Simulation summary

## BaSr3In4P4 in I4mm
DFT (PBEsol) results
cell volume: 690.0 Å³
number of formula units Z: 2

## YAl2N3 in P3m1
SCAN results
cell volume (6 atoms): 76.38 Å³

## Ge2N2O in Cmc2_1
DFT (PBEsol) results
cell volume (Z = 4): 277.3 Å³

## Ti2MoCd in Cmmm
r2SCAN+rVV10 results
cell volume: 137.0 Å³
number of formula units Z: 2

## TlGaSeS in Fmmm
DFT (PBEsol) results
cell volume (32 atoms): 772.3 Å³

## RbCNS in Pbcm
DFT-LDA results
cell volume: 331.0 Å³
number of atoms in the cell: 16

## β-Sn in I4_1/amd
PBEsol+D3(BJ) results
cell volume (4 atoms): 103.2 Å³

## HgTe in P63/mmc
DFT (PBEsol) results
remark: doubtful: it relaxed to a cell whose proportions differ from the given one's by over 8%
cell volume: 134.3 Å³
number of formula units Z: 2
volume per atom: 33.58 Å³

## PbGeAs2 in R3m
DFT-LDA results
cell volume (hexagonal axes, Z = 3): 344.6 Å³
volume per atom: 28.72 Å³

## Ni2AlZr2N5 in I4/mmm
r2SCAN meta-GGA results
cell volume: 206.6 Å³
number of atoms in the cell: 20

## InGa2Al3N6 in P31m
LAK results
cell volume: 141.3 Å³
number of formula units Z: 1

## TiHf2Si6 in C222
DFT-LDA results
cell volume (Z = 2): 267.7 Å³

## SrMn2Ge in Pna21
r2SCAN meta-GGA results
cell volume (Z = 4): 352.8 Å³
volume per atom: 22.05 Å³

## SnS2 in Fd-3m
PET-OMat-S (machine-learned potential) results
cell volume (48 atoms): 1163 Å³

## Au2AsPO8 in C2
vdW-DF2 results
remark: doubtful: it relaxed to a cell whose proportions differ from the given one's by over 8%
cell volume (24 atoms): 374.7 Å³
volume per atom: 15.61 Å³

## cubic perovskite BaIrO3
DFT (PBEsol) results
cell volume: 64.31 Å³
number of formula units Z: 1
volume per atom: 12.86 Å³

## CoAlY in Pnma
DFT (PBEsol) results
cell volume: 208.7 Å³
number of atoms in the cell: 12

## Hf5Te in C2/m
HSE06 hybrid DFT results
cell volume: 268.7 Å³
number of formula units Z: 2

## Ti3Si2Ge4 in C2
r2SCAN meta-GGA results
cell volume: 273.3 Å³
number of formula units Z: 2

## Mo3Cr in Pm-3n
PET-OMAD-S (machine-learned potential) results
cell volume: 116.3 Å³
number of formula units Z: 2

## magnesite (MgCO3) in R-3c
RPBE results
cell volume (hexagonal axes, 30 atoms): 302.4 Å³

## Ge2Si in Imma
PET-MAD-S 1.6 (machine-learned potential) results
cell volume (12 atoms): 262.5 Å³

## Y5W4Mo2O26 in P-1
r2SCAN+U results
cell volume (Z = 2): 1068 Å³

## Ba4TiP4 in P-43n
r2SCAN meta-GGA results
cell volume (72 atoms): 2317 Å³